[MACE-MPA-0+D3(BJ) (machine-learned potential)] Mo3WSe8 (space group Pm): cell volume V = 243.7 Å³, number of formula units Z = 1, volume per atom = 20.31 Å³